Simulation summary

DFT (r2SCAN) predicts that LaMg4Al2 [Cmmm] has an Im ε_inter at ħω = 3 eV of 12 and an Im ε_inter at ħω = 5 eV of 3.4.